Task: estimate the DFT-PBEsol result for Ti4Co3IrSb4 in P-43m.
Answer: unit cell volume (Z = 1) 204.9 Å³

Task: estimate the SevenNet-l3i5 (machine-learned potential) result for Ta₄Ti₂C₃ in P31m.
Answer: unit-cell volume (Z = 1) 124.2 Å³

Q: What does r2SCAN+rVV10 give for Ba₇AgGa₅Se₁₅ in P31c?
A: The cell volume (56 atoms) is 1626 Å³.

Q: What does SevenNet-0 (machine-learned potential) give for Ga₂PAs in P3m1?
A: The unit cell volume is 177.9 Å³ and the number of formula units Z is 2.